Computed values

P63/mmc InSe(0001) on C2/c SrSiO3(100), fit 3 was studied in r²SCAN+rVV10, where its interface separation energy equals 0.285 J m⁻², its shortest nearest-neighbour distance across the interface equals 2.98 Å and its dipole potential step across the interface equals 0.333 eV.
Within RPA@PBEsol, CoCrNi$_{2}$ (space group P4/mmm, no. 123) (remark: doubtful: it includes the strain energy of another functional's geometry) is found to have a ΔH$_{f}$ of 0.07 eV atom⁻¹.
Within r2SCAN, GdO$_{4}$V$_{2}$ (space group I4$_{1}$/amd, no. 141) is found to have a K$_{0}$ of 178 GPa.
I$_{3}$Na$_{2}$Rb (space group Immm, no. 71) was studied in r²SCAN+rVV10, where its ΔH$_{f}$ equals -1.51 eV atom⁻¹.
Within r2SCAN, Ca3Au2Si4 (space group C2/m) is found to have a gold 5d occupation number per atom of 9.6, an occupied Au 5d band center relative to the Fermi level of -5.55 eV, a silicon 3p occupation number per atom of 3.5 and an occupied Si 3p band center relative to the Fermi level of -3.10 eV.
Al$_{4}$IrPd$_{3}$ (space group R3, no. 146) was studied in r2SCAN, where its density of states at the Fermi level with spin-orbit coupling equals 0.39 per eV per atom.
PtTi$_{6}$Zn$_{5}$ (space group Cmmm, no. 65) was studied in r2SCAN, where its ρ × λ (worst axis) equals 20.4 ×10⁻¹⁶ Ω m².
Within HSE06, the $\mathrm{Va_{O}}$-$\mathrm{Si_{Zn}}$ associate in zincite (zinc oxide) (remark: shallow levels aren't counted) is found to have a most negative stable charge state of 2 e.
CuLaO$_{3}$ (space group Ama2, no. 40) was studied in r2SCAN, where its VB1–VB2 splitting equals 0.00 eV.
Li2V2SeS5 (space group P1) was studied in r2SCAN, where its ΔH$_{f}$ equals -0.93 eV atom⁻¹.
In$_{8}$Ni$_{4}$Sc (space group I4/mmm, no. 139) was studied in r2SCAN (remark: metallic, and in good metals electrons carry most of the heat), where its ratio of bulk to shear moduli (K/G) equals 2.41, its P-wave velocity V$_{P}$ equals 4.28 km s⁻¹, its shear-wave speed c$_{s}$ equals 2.21 km s⁻¹, its average acoustic velocity equals 2.47 km s⁻¹, its Debye temperature equals 280 K and its minimum lattice thermal conductivity equals 0.70 W/mK.
Ba7SrCu16O16 (space group I-42m) was studied in r2SCAN, where its Debye average elastic wave velocity (v$_{m}$) equals 2.20 km s⁻¹, its maximum speed of sound in any direction equals 5.23 km s⁻¹, its lowest elastic wave velocity along any direction equals 1.68 km s⁻¹, its characteristic acoustic impedance of the polycrystalline material equals 25.3 MRayl and its amorphous limit of the lattice thermal conductivity at 300 K from the Cahill model equals 0.67 W/mK.
Within r²SCAN+rVV10, AuSeTe$_{2}$Y$_{4}$ (space group P2/m, no. 10) is found to have a lightness in the CIE L*a*b* color space of 62, a redness (a*) of 0.00, a b* of 3 and a CIELAB chroma C* of 3.
K$_{6}$P$_{6}$O$_{18}$·3H$_{2}$O (space group P2$_{1}$/m, no. 11) was studied in r2SCAN, where its potassium 3p occupation number per atom equals 6.0, its band center ε_3p − E$_{VBM}$ of occupied K states equals -10.69 eV, its hydrogen 1s occupation number per atom equals 0.4, its band center ε_1s − E$_{VBM}$ of occupied H states equals -6.38 eV, its phosphorus 3p occupation number per atom equals 1.2 and its band center ε_3p − E$_{VBM}$ of occupied P states equals -5.38 eV.
Nb$_{4}$S$_{8}$Ti (10$\bar{1}$0) (space group P6$_{3}$/mmc, no. 194) (top layer a half layer of Nb, then 2 S, 2 S, TiNb$_{2}$, 2 S, 2 S, 2 Nb and 2 S) was studied in r2SCAN, where its mean in-plane tensile surface stress equals 0.6 N/m.
Within r²SCAN+rVV10, C14H21NO4 (space group P-1) is found to have a calculated direct gap E$_{g}$^dir of 2.88 eV.